When SnSe in P6₃mc, No. 186 (on the lattice of GeSe) is calculated with LDA, the wavenumber of the lowest-lying optical phonon at the Brillouin zone centre (negative if imaginary) is 38.53 cm⁻¹.
We ran PBEsol on MgPt in P4/mmm and found that its wavenumber of the lowest-lying optical phonon at the Brillouin zone centre (negative if imaginary) is 240.7 cm⁻¹.
When In₄AlGaN₆ in Pm, No. 6 (-1% uniaxial strain along [100]) is calculated with PBEsol, the wavenumber of the lowest-lying optical phonon at the Brillouin zone centre (negative if imaginary) is 77.33 cm⁻¹.
When Na₂InGaTe₄ in I4̄2m, No. 121 is calculated with PET-MAD-S 1.6 (machine-learned potential), the wavenumber of the lowest-lying optical phonon at the Brillouin zone centre (negative if imaginary) is 43.22 cm⁻¹.
We ran MACE-MPA-0 (machine-learned potential) on CaLa₂SnO₆ in R3, No. 146 and found that its wavenumber of the lowest-lying optical phonon at the Brillouin zone centre (negative if imaginary) is 110.7 cm⁻¹.
When TaNi5 in P-62m (-4.5% uniaxial strain along [0001]) is calculated with PBEsol, the wavenumber of the lowest-lying optical phonon at the Brillouin zone centre (negative if imaginary) is 155.9 cm⁻¹.
We ran r2SCAN+D3(BJ) on Mo₃SnS₇Te in P3m1, No. 156 (+1% uniaxial strain along [1-100]) and found that its wavenumber of the lowest-lying optical phonon at the Brillouin zone centre (negative if imaginary) is 15.64 cm⁻¹.
We ran PBEsol on BeCu₂PbSe₄ in I4̄2m, No. 121 and found that its wavenumber of the lowest-lying optical phonon at the Brillouin zone centre (negative if imaginary) is 55.38 cm⁻¹.
We ran PET-OMat-S (machine-learned potential) on ScRuCo₂C in P4/mmm, No. 123 and found that its wavenumber of the lowest-lying optical phonon at the Brillouin zone centre (negative if imaginary) is 146.9 cm⁻¹.
We ran r2SCAN on CaMgAgY in F4̄3m, No. 216 (+2.4% uniaxial strain along [110]) and found that its wavenumber of the lowest-lying optical phonon at the Brillouin zone centre (negative if imaginary) is 60.95 cm⁻¹.
When Cu₂TeBr₆ in R3̄, No. 148 (+1.2% uniaxial strain along [1-100]) is calculated with HSE06+D3, the wavenumber of the lowest-lying optical phonon at the Brillouin zone centre (negative if imaginary) is 38.94 cm⁻¹.
We ran r2SCAN on ScTiInAl in I4/mmm, No. 139 and found that its wavenumber of the lowest-lying optical phonon at the Brillouin zone centre (negative if imaginary) is 108.8 cm⁻¹.
When CaNb₂Se₆ in C2/m, No. 12 is calculated with MACE-MPA-0 (machine-learned potential), the wavenumber of the lowest-lying optical phonon at the Brillouin zone centre (negative if imaginary) is -38.02 cm⁻¹.
When CdGa₂O₄ in P4̄2m, No. 111 is calculated with r2SCAN, the wavenumber of the lowest-lying optical phonon at the Brillouin zone centre (negative if imaginary) is 86.84 cm⁻¹, the average electronic part of the relative permittivity is 3.572 and the long-wavelength index of refraction (isotropic average) is 1.890.
We ran PBEsol on Be₂Zn₃Se₅ in R3m, No. 160 and found that its wavenumber of the lowest-lying optical phonon at the Brillouin zone centre (negative if imaginary) is 41.53 cm⁻¹, its average electronic part of the relative permittivity is 6.769, its long-wavelength index of refraction (isotropic average) is 2.602 and its birefringence (ne − no) is 0.031.
We ran HSEsol on ScRhNiZn in F-43m and found that its wavenumber of the lowest-lying optical phonon at the Brillouin zone centre (negative if imaginary) is 173.2 cm⁻¹.